At the PBEsol level, DyPtSb in I-4m2 (+2% uniaxial strain along [001]) shows a N(E) within ~0.4 eV of EF of 1.767 states/eV per atom, a max. atomic spin moment ms of 4.710 μB, a ΔE vs. the undeformed cell of 3.143 meV/atom and a uniaxial stress (tension positive) of 2.243 GPa.
At the r²SCAN level, Fe₂Co₇Pt₃ in Cm (on the lattice of Fe2Co7Ni3) shows a N(E) within ~0.4 eV of EF of 0.718 states/eV per atom, a spin polarisation of the electronic states near the Fermi level of -60.87 % and a max. atomic spin moment ms of 2.904 μB.
At the PBEsol level, Ca4PdAg in P4/mcc shows a N(E) within ~0.4 eV of EF of 0.736 states/eV per atom.
At the N12 level, NiIn₅ in I4/mcm (+1.5% biaxial strain in the (001) plane, other dimensions held) shows a N(E) within ~0.4 eV of EF of 0.384 states/eV per atom.
According to r²SCAN, Ta₄Nb₂Mo in Cmmm has a N(E) within ~0.4 eV of EF of 0.890 states/eV per atom and an energy of mixing ΔE_mix (reference states: Ta₄Nb₃ and Ta₄Mo₃, both in space group P6/mmm) of -6.750 meV/atom.
According to HSE06, V6Al2C in Immm has a N(E) within ~0.4 eV of EF of 0.369 states/eV per atom.
According to PBEsol, the point defect Co_Al (site 1 of 2) in Sc₉Al₃O₂ in P-3m1 (16.7% Co) has a N(E) within ~0.4 eV of EF of 0.834 states/eV per atom, a spin polarisation of the electronic states near the Fermi level of -0.76 % and a M_tot per cell of 0.436 μB.
At the HSE06 level, VMo₃B₄ in Cmc2₁ (Cmc21 order with 50% unlike pairs) shows a N(E) within ~0.4 eV of EF of 0.398 states/eV per atom.
At the r2SCAN+rVV10 level, the point defect P_S (3-fold site) in LiMn₃S₄F₂ in P-3m1 (1 in 12) shows a N(E) within ~0.4 eV of EF of 0.319 states/eV per atom, a spin polarisation of the electronic states near the Fermi level of 84.40 %, a M_tot per cell of 35.11 μB and a max. atomic spin moment ms of 4.305 μB.
At the r²SCAN level, the neutral point defect V_Co (site 3 of 4) in CoFe in P4mm (32-atom cell) shows a N(E) within ~0.4 eV of EF of 0.433 states/eV per atom, a spin polarisation of the electronic states near the Fermi level of -39.90 %, a M_tot per cell of 73.97 μB and a max. atomic spin moment ms of 3.112 μB.
At the PBEsol level, the point defect Pt_Ta in C15 TaCo₂ (1 in 8) shows a N(E) within ~0.4 eV of EF of 1.387 states/eV per atom, a spin polarisation of the electronic states near the Fermi level of -13.27 %, a M_tot per cell of 5.663 μB and a max. atomic spin moment ms of 0.387 μB.
At the PBEsol level, the point defect Pb_Nb in NbS in P3m1 (1 in 18) shows a N(E) within ~0.4 eV of EF of 0.604 states/eV per atom.